r2SCAN + SOC run on Cu2GaAlO4 (space group P-3m1), electrons finished: peak τ-scaled power factor σS²/τ at 300 K = 3.2 ×10¹⁰ W/(m K² s), peak τ-scaled power factor σS²/τ at 600 K = 8.6 ×10¹⁰ W/(m K² s), peak τ-scaled power factor σS²/τ at 900 K = 14 ×10¹⁰ W/(m K² s)
DFT-r2SCAN run on Ti3InN (space group Cmmm) (remark: metallic, and in good metals electrons carry most of the heat) finished: Wiedemann–Franz electronic thermal conductivity at 300 K = 8.9 W/(m·K), B/G ratio = 2.04, longitudinal speed of sound = 6.19 km/s, transverse speed of sound = 3.37 km/s, average acoustic velocity = 3.76 km/s, Debye temperature = 451 K, κL,min = 1.2 W/(m·K)
DFT-HSE06 run on ZrGeO4 (space group I41/amd) (remark: doubtful) finished: hole effective mass mh* harmonically averaged over directions = 2.301 m_0
PBEsol + SOC run on orthorhombic CuTe finished: temperature coefficient of resistance (TCR) at 300 K = 0.34 % per K, volume resistivity at 77 K = 7.3 μΩ·cm, 8 nm wire resistivity at 300 K along the best of three axes = 27 μΩ·cm, electronic mean free path λ at T = 300 K weighted by contribution to the current = 5.7 nm, Drude scattering time τ at 300 K = 5.7 fs, Wiedemann–Franz electronic thermal conductivity at 300 K = 23 W/(m·K)
r2SCAN with HSE06 band edges run on Mg2Si2AsP3 (space group C2), vacancy on the P sublattice, site 4c at 0.25 0.26 0.71 (remark: further charges may be stable) finished: N_unpaired (q = +3) = 0.00, N_unpaired (q = +1) = 0.00, N_unpaired (q = 0) = 1, N_unpaired (q = -1) = 0.00
DFT-r2SCAN run on Ba2TaO4 (space group I4/mmm) finished: E_f = -3.05 eV/atom
HSEsol+SOC run on SrCaZrPbO6 (space group R3), +1.6% uniaxial strain along [1-100], other dimensions held finished: calculated E_gap = 3.74 eV
HSE06, on the structure from r2SCAN, of the electrons alone, at long wavelengths run on YMoO3 (space group Pnma) finished: optical birefringence = 0.141, refractive index = 2.334
DFT-r2SCAN run on TiTa2Rh9 (space group P4/mmm) finished: EFG Vzz (Ti) = 0.30 ×10²¹ V/m², EFG asymmetry (Ti) = 0.00, size of the Ti NMR quadrupolar coupling CQ = 1.80 MHz, maximum titanium nuclear quadrupole resonance (NQR) frequency = 0.385 MHz, EFG Vzz (Ta) = -0.77 ×10²¹ V/m², EFG asymmetry (Ta) = 0.00
r2SCAN+rVV10 with HSE06 band edges run on 1L-GaGeTe/1L-ZrNCl finished: conduction-band edge of GaGeTe above that of ZrNCl = 0.829 eV
DFT-PBEsol run on SrCaAg2P2 (space group P-3m1) (remark: doubtful: the gap is so narrow that the bands may be inverted) finished: CBM effective mass = 0.35 m_0
DFT-r2SCAN run on Y2Pd4Ga3Sn (space group P-4m2) finished: EFG Vzz (Y) = 4.01 ×10²¹ V/m², EFG asymmetry (Y) = 0.18, EFG Vzz (Sn) = -9.74 ×10²¹ V/m², EFG asymmetry (Sn) = 0.00